* ZnAu2Mg3Y3 (P-62m, No. 189): DFT (r2SCAN) interband part of Im ε(ω) at a photon energy of 3 eV 7.7, interband part of Im ε(ω) at a photon energy of 5 eV 6.6